Calculated properties

r2SCAN+SOC run on monoclinic IrPt₂Al₄ (C2/m) finished: unit-cell volume = 211.5 Å³, number of atoms in the cell = 14, volume per atom = 15.11 Å³
LDA run on trigonal ZnAl₂ (P3̄m1) finished: cell volume V (Z = 1) = 45.68 Å³
r2SCAN+U run on Cs3NiAlO5 (Cmcm) finished: volume of the conventional unit cell = 905.2 Å³, number of formula units Z = 4, volume per atom = 22.63 Å³
PET-MAD-S 1.6 (machine-learned potential) run on MgZn3Se2Te2 (P3m1) finished: volume of the conventional unit cell (8 atoms) = 213.3 Å³, volume per atom = 26.67 Å³